Ag3SbTe4 (I-42m) by r2SCAN -> unit cell volume (Z = 2) 531.7 Å³, volume per atom 33.23 Å³
Ru4SiPb (P-6m2) by PBE -> conventional cell volume (6 atoms) 92.41 Å³, volume per atom 15.40 Å³
K2SiP2 (Ibam) by LAK -> unit cell volume (20 atoms) 539.2 Å³
tetragonal strontium silver gold antimonide (Sr2AgAu4Sb3) (No. 115) by PET-MAD-S 1.6 (machine-learned potential) -> unit-cell volume 247.7 Å³, number of atoms in the cell 10
orthorhombic intermetallic HfZr5Au2Ag (No. 42) by SevenNet-0 (machine-learned potential) -> unit cell volume (36 atoms) 762.9 Å³, volume per atom 21.19 Å³
Bi2MnSe4 (Fd-3m) by r2SCAN+rVV10 -> conventional cell volume 1607 Å³, number of formula units Z 8, volume per atom 28.69 Å³
zinc blende indium antimonide by r2SCAN -> volume of the unit cell (Z = 4) 282.0 Å³, volume per atom 35.25 Å³
orthorhombic copper aluminum telluride (Cu2AlTe3) (No. 36) by PBEsol -> cell volume V (24 atoms) 621.8 Å³, volume per atom 25.91 Å³
LiZrPdAl (P-43m) by r2SCAN -> unit cell volume (16 atoms) 257.6 Å³
rhombohedral BiSbSe3 (No. 160) by PET-OMAD-S+D3(BJ) (machine-learned potential) -> volume of the conventional unit cell (hexagonal axes) 385.2 Å³, number of formula units Z 3
monoclinic cesium telluride (Cs2Te5) (No. 12) by PET-OMAD-S (machine-learned potential) -> unit-cell volume (Z = 2) 555.9 Å³
orthorhombic yttrium silicide (Y2Si3) (No. 63) by r2SCAN -> unit cell volume (Z = 4) 400.6 Å³, volume per atom 20.03 Å³
trigonal Al3N2P (No. 157) by r2SCAN -> conventional cell volume (12 atoms) 159.0 Å³
monoclinic In3TeSeS (No. 8) by PBE+D3(BJ) -> cell volume 732.9 Å³, number of formula units Z 4
tetragonal intermetallic Sr2MgCu4Zn3 (No. 115) by r2SCAN -> volume of the conventional unit cell (10 atoms) 194.6 Å³, volume per atom 19.46 Å³
tetragonal intermetallic Ti2Ag3AuGa2 (No. 99) by PBEsol -> cell volume (8 atoms) 131.6 Å³, volume per atom 16.45 Å³